First-principles data

crystal & symmetry & method & unit-cell volume [Å³] & number of formula units Z \\
\hline
MnRh2Al3 & P4/mmm & PET-OMat-S (machine-learned potential) & 79.88 & 1 \\